Calculated properties

Formula, Symmetry, Functional, Remark, Result
tetragonal molybdenum dioxide (101) on top of palmierite-type strontium orthovanadate (0001), -, r2SCAN+rVV10, this method failed a lab check: work of separation, work of separation 1.30 J/m²
Co14Sr21O43, "P-1, triclinic", r2SCAN+U, -, nearest neighbours (Co–O) 1.81 Å; nearest neighbours (Sr–O) 2.42 Å